First-principles data

crystal, space group, system, method, result
ordered SnSe1.5S0.5, "Fmm2, #42", -, r2SCAN, formation enthalpy -0.19 eV atom⁻¹
Ca2BiSb2, "Immm, #71", under biaxial strain of -1.2% in the (100) plane, PBEsol, lowest optical phonon frequency at Γ (imaginary shown as negative) 45.59 cm^-1
C12H12CdN12, "P-1, #2", -, r2SCAN+rVV10, "bulk-to-shear modulus ratio 2.66; longitudinal sound velocity 3.78 km/s; transverse sound velocity 1.89 km/s; mean sound speed 2.12 km/s; Debye characteristic temperature 285 K; κ_ph,min 0.86 W/m-K"
Cd4SnSe5, "I-4, #82", -, PBEsol, formation enthalpy -0.45 eV atom⁻¹
Y2MgSb4, "P-4m2, #115", -, r2SCAN+rVV10, Mg–Sb nearest-neighbor distance 2.84 Å; shortest Sb–Sb bond length 2.97 Å; Y–Sb nearest-neighbor distance 3.18 Å
Sr3AlN3(001) surface, "P2_1/c, #14", "top layer Sr, then N, from the bulk band edges", HSE06, CBM depth below vacuum -0.35 eV
Mg3Al2Sb4, "P-3m1, #164", -, HSE06, mass density 4.01 g/cc; energy above the convex hull of competing phases 191 meV atom⁻¹
La2Pd4AgSi3, "P-4m2, #115", -, r2SCAN, mean Bader charge on lanthanum atoms 1.64 e; mean Bader charge on palladium atoms -0.87 e; mean Bader charge on silver atoms -0.19 e; mean Bader charge on silicon atoms 0.13 e
Cu2MgSiSe4, I-42m, electrons, r2SCAN with spin–orbit coupling, S at carrier concentration 1e+18 cm⁻³ and T = 300 K -266 μV/K; S at carrier concentration 1e+19 cm⁻³ and T = 300 K -102 μV/K; S at carrier concentration 1e+20 cm⁻³ and T = 300 K -29 μV/K
LiTl2Rh3F12, "R-3m, #166", -, r2SCAN, fluorine 2p occupation number per atom 5.6; barycentre of the filled part of the F 2p band referenced to the valence band edge E_v -4.49 eV
Rb3(B12H12)I, "R-3m, #166", -, r2SCAN, dimensionless Fröhlich coupling strength for electrons 4.42; electron polaron stabilization energy 61 meV; electron polaron mass 1.3 m₀; effective longitudinal optical phonon frequency 13 meV
CaY2Au, "Cmcm, #63", -, r2SCAN, partial DOS of Ca 3d states at E_F per eV and Ca atom 0.42; partial DOS of Y 4d states at E_F per eV and Y atom 0.90; partial DOS of Au 5d states at E_F per eV and Au atom 0.042